Simulation summary

According to r2SCAN+rVV10 with HSE06 band edges, the cubic InAs(110)/tetragonal CdZnTe2(112) [zincblende (110)] heterojunction has a valence band offset of the film with respect to the substrate of 0.0768 eV and a conduction band offset of the film with respect to the substrate of -1.16 eV. At the r2SCAN+rVV10 with HSE06 band edges level, the tetragonal SrO2(001)/tetragonal SnO2(100) heterojunction, coincidence cell 2 shows a valence band offset of the film with respect to the substrate of 2.72 eV and a conduction band offset of the film with respect to the substrate of 4.57 eV. At the r2SCAN+rVV10 with HSE06 band edges level, the monoclinic As2S3(010)/orthorhombic ScAlN2(110) [wurtzite (10-10)] heterojunction shows a valence band offset of the film with respect to the substrate of 0.13 eV and a conduction band offset of the film with respect to the substrate of -1.38 eV. At the r2SCAN+rVV10 with HSE06 band edges level, Cmcm DyCl3(001) on I4/mcm CsN3(112) (remark: 4f levels left out) shows a valence band offset of the film with respect to the substrate of -1.85 eV and a conduction band offset of the film with respect to the substrate of -2.47 eV.